First-principles data

hexagonal Ta2WN3 [P-6] | PW91 | conventional cell volume (Z = 1): 68.45 Å³
monoclinic Cu2AlInS4 [C2] | DFT-r2SCAN | conventional cell volume: 315.6 Å³ | number of atoms in the cell: 16
IrRh2Si2 [C2/m] | MACE-MPA-0 (machine-learned potential) | conventional cell volume (10 atoms): 142.4 Å³
hexagonal Sc6Sb2N5 [P63/mmc] | r2SCAN+rVV10 | conventional cell volume (26 atoms): 387.7 Å³ | volume per atom: 14.91 Å³
Cs2TiI6 [Fm-3m] | MS0 | conventional cell volume: 1625 Å³ | number of formula units Z: 4 | volume per atom: 45.14 Å³
monoclinic TaNi2SbTe2 [P21/m] | r2SCAN+rVV10 | conventional cell volume: 267.4 Å³ | number of formula units Z: 2
BiCu3Se4 [I-42m] | DFT-r2SCAN | conventional cell volume: 373.9 Å³ | number of atoms in the cell: 16
tetragonal ordered Ge0.2Si0.8 [I41/a] | DFT-r2SCAN | conventional cell volume: 412.4 Å³ | number of atoms in the cell: 20
orthorhombic SmBiW2O9 [Pnma] | BEEF-vdW | conventional cell volume: 770.6 Å³ | number of formula units Z: 4 | volume per atom: 14.82 Å³
orthorhombic BaTmMn2O6 [Pmn21] | PBE+U | conventional cell volume (Z = 2): 241.4 Å³
monoclinic Pb3Bi2S6 [C2/m] | r2SCAN+rVV10 | conventional cell volume: 1152 Å³ | number of atoms in the cell: 44
monoclinic Au4P2S6 [C2/m] | r2SCAN+D4 | conventional cell volume (24 atoms): 542.9 Å³
monoclinic Sc5InN6 [P2/m] | DFT-PBE | conventional cell volume (Z = 1): 140.9 Å³
tetragonal Rh4NiRuAl6 [I4/mmm] | PET-OMat-S (machine-learned potential) | conventional cell volume: 318.5 Å³ | number of formula units Z: 2
alpha-cristobalite SiO2 | DFT-PBEsol | conventional cell volume (Z = 4): 179.3 Å³
orthorhombic AuAg2Br3 [Cmcm] | DFT-PBEsol | conventional cell volume: 567.8 Å³ | number of formula units Z: 4
NbOs3 [Pm-3m] | MACE-MPA-0 (machine-learned potential) | conventional cell volume (4 atoms): 61.41 Å³ | volume per atom: 15.35 Å³
triclinic C50H48N6Se2 [P-1] | rVV10 | conventional cell volume: 1041 Å³ | number of atoms in the cell: 106
rhombohedral PbCdSeTe [R3m] | AM05 | conventional cell volume (hexagonal axes, Z = 3): 339.2 Å³ | volume per atom: 28.26 Å³
trigonal Ge4PbC3 [P3m1] | OFR2 | conventional cell volume: 129.7 Å³ | number of formula units Z: 1 | volume per atom: 16.22 Å³
wurtzite InAs [P63mc] | GFN1-xTB (tight binding) | conventional cell volume: 112.4 Å³ | number of atoms in the cell: 4
orthorhombic Cs2PtBi2 [Cmcm] | r2SCAN+rVV10 | conventional cell volume: 880.6 Å³ | number of atoms in the cell: 20 | volume per atom: 44.03 Å³
monoclinic Zr14N19 [C2/m] | DFT-r2SCAN | conventional cell volume: 902.2 Å³ | number of atoms in the cell: 66
tetragonal Eu3CaMg2 [P4/mmm] | MACE-MPA-0 (machine-learned potential) | conventional cell volume: 216.1 Å³ | number of atoms in the cell: 6
SrCaMgSi2O7 [P21] | DFT-r2SCAN | conventional cell volume: 318.5 Å³ | number of formula units Z: 2
orthorhombic TiIrSi2 [Pmc21] | DFT-r2SCAN | conventional cell volume (8 atoms): 113.1 Å³ | volume per atom: 14.14 Å³
orthorhombic W3C [Pnma] | r2SCAN+rVV10 | conventional cell volume: 206.5 Å³ | number of formula units Z: 4
cubic NiGaSi [F-43m] | DFT-r2SCAN | conventional cell volume (Z = 4): 166.1 Å³
orthorhombic Ca2CdAsBi [Cmc21] | DFT-PBEsol | conventional cell volume: 551.1 Å³ | number of atoms in the cell: 20
Ir2Si3Ge [Pm] | HSE12s | conventional cell volume: 93.84 Å³ | number of formula units Z: 1 | volume per atom: 15.64 Å³
rhombohedral In2STe2 [R-3m] | vdW-DF2 | conventional cell volume (hexagonal axes, Z = 3): 496.8 Å³
orthorhombic GdRu2Al10 [Cmcm] | DFT-r2SCAN | conventional cell volume (52 atoms): 839.3 Å³